PaTiN3 [Pnma] by r²SCAN → volume per atom 11.8 Å³ per atom
HfₓPt₁₋ₓSe₂ (x = 0.857) [#164], random-alloy phase by r2SCAN+rVV10 → volume per atom 24.8 Å³ per atom